* BaCdTiSe₄ (barium cadmium titanium selenide) [P2₁/m, no. 11], (100)-plane biaxial strain: +1%: DFT (r2SCAN) distance from titanium to the furthest atom in its first coordination sphere 2.393 Å, lattice strain perpendicular to the (100) planes -0.736 %